DFT results

Q: What does r2SCAN+rVV10 give for wurtz-stannite Cu2CdSiS4(010) covered by rutile RuO2(110)?
A: The shortest distance across is 1.92 Å and the interface dipole is 0.397 eV.

Q: What does r2SCAN + spin-orbit coupling give for La2AuGaTe5 [Cmc2_1]?
A: The valence spin splitting is 7 meV, the valence spin splitting coefficient α is 0.71 eV Å, the conduction spin splitting is 5 meV and the conduction spin splitting coefficient α is 0.42 eV Å.

Q: What does HSE06 + spin-orbit coupling give for free holes in double perovskite cesium sodium yttrium fluoride (remark: The holes are so heavy that they may hop rather than move in bands, which the calculation assumes)?
A: The Seebeck coefficient at 600 K (doping 1e+18 per cm³) is 906 μV/K, the Seebeck coefficient at 600 K (doping 1e+19 per cm³) is 707 μV/K, the Seebeck coefficient at 600 K (doping 1e+20 per cm³) is 509 μV/K and the Seebeck coefficient at 600 K (doping 1e+21 per cm³) is 314 μV/K.

Task: estimate the r2SCAN+U result for the BaCo4InO7(010) surface [P1] (Co termination above O and Co2O3 and, on the other side, Co termination above O and BaCoInO).
Answer: mean surface energy 1.22 J/m² and mean tensile surface stress averaged over directions 0.0 N/m

Q: What does r2SCAN+U give for hexagonal barium cobaltite (remark: has imaginary modes)?
A: The most imaginary phonon frequency is -213 cm-1, the highest phonon frequency is 682 cm-1 and the highest longitudinal phonon frequency at gamma is 675 cm-1.

Q: What does r2SCAN with HSE06 band edges give for Al2O3 with a Cu3Al overlayer (remark: a learned potential made the glass; doubtful)?
A: The hole barrier is 4.23 eV.

Task: estimate the r2SCAN result for LiNpF6 [Fm-3m].
Answer: energy of formation -3.50 eV per atom

Q: What does HSE06 give for VO2(M1) [P21/c]?
A: The sizes of the largest moments within atomic spheres (V) is 0.80 μB.

Q: What does r2SCAN give for hcp lutetium?
A: The percent change of axes for 1 percent of volume (a) is 0.32 and the percent change of axes for 1 percent of volume (c) is 0.36.

Task: estimate the r2SCAN result for Ag3GeS4 [I-42m].
Answer: unscreened plasma energy of free electrons 2.24 eV, least unscreened plasma energy over polarisations 2.12 eV, lowest plasmon 1.34 eV, width of clear window above plasmon 0.00 eV, sunlight absorbed by an opaque piece 74 % and daylight through a 10 nm film 87 %

Task: estimate the r2SCAN+rVV10 result for cubic BAs(110) covered by cubic Fe(110).
Answer: shortest distance across 2.01 Å and interface dipole 0.309 eV

Q: What does r2SCAN give for Zn2GeSe4 [I-42m]?
A: The band centre from the valence band top (filled shells, Se 4p) is -2.28 eV.

Q: What does r2SCAN, with independent particles give for Zr2Nb2C3N [R-3m]?
A: The film's extinction coefficient k at 365 nm is 1.30 and the film's refractive index n at 365 nm is 3.21.

Task: estimate the MACE-MPA-0 (machine-learned potential) result for Ta5Mo3 [P4/mmm].
Answer: energy of formation -0.17 eV per atom

Q: What does r2SCAN give for Au5Si2Bi2 [P-1]?
A: The field gradient Vzz (Si) is -4.39 ×10²¹ V/m², the field gradient's asymmetry (Si) is 0.07, the field gradient Vzz (Bi) is -18.5 ×10²¹ V/m², the field gradient's asymmetry (Bi) is 0.47, the quadrupole coupling size (Bi) is 189 MHz and the highest NQR line (Bi) is 31.0 MHz.

Q: What does r2SCAN give for CePtAl2 [Cmcm]?
A: The elastic constant (C11) is 182 GPa, the elastic constant (C12) is 47.1 GPa, the elastic constant (C13) is 86.7 GPa, the elastic constant (C22) is 116 GPa, the elastic constant (C23) is 38.8 GPa and the elastic constant (C33) is 140 GPa.

Q: What does PBEsol+U give for a neutral Mg self-interstitial in MgV2O6 (magnesium metavanadate) [C2/m] (supercell of 27 atoms)?
A: The theoretical widest gap near the Fermi level is 1.738 eV and the theoretical gap between filled and empty levels is 0.613 eV.

Task: estimate the r2SCAN + spin-orbit coupling result for conduction electrons in perovskite barium zirconium sulfide.
Answer: highest power factor over relaxation time (300 K) 21 ×10¹⁰ W/(m K² s), highest power factor over relaxation time (600 K) 51 ×10¹⁰ W/(m K² s) and highest power factor over relaxation time (900 K) 78 ×10¹⁰ W/(m K² s)

Task: estimate the PBEsol result for ordered CoPt4Zn0.5Cd0.5 [I4/mmm] (pressurized to 5 GPa).
Answer: lowest optical phonon at the zone centre (negative if imaginary) 60.89 cm⁻¹

Q: What does r2SCAN with HSE06 band edges give for substitutional Sr on the Ag site in AgMg2InS4 [I-42m] (in the growth regime where the defect forms most readily) (remark: further charges may be stable)?
A: The formation energy with Fermi level at valence band top (charge +1) is -0.24 eV and the formation energy with Fermi level at valence band top (charge -1) is 5.63 eV.

Task: estimate the AM05 result for MnCoPtNi [Pmmm] (remark: doubtful).
Answer: mean Fermi velocity 2.484 10⁵ m/s

Q: What does r2SCAN give for LaHfNbO6 [P-31c] (-0.5% biaxial strain in the (0001) plane)?
A: The static permittivity is 28.4.

Q: What does r2SCAN+rVV10 give for Ca2CuZn2P3 [P6_3/mmc]?
A: The bulk modulus is 79 GPa.

Q: What does r2SCAN+rVV10 give for Ga2AlSb3 [I-4m2]?
A: The shear modulus is 33.8 GPa, the Young's modulus is 84.6 GPa, the Poisson ratio is 0.25, the density is 5.13 g/cm³, the hydrostatic bulk modulus is 56.4 GPa and the universal anisotropy index is 0.43.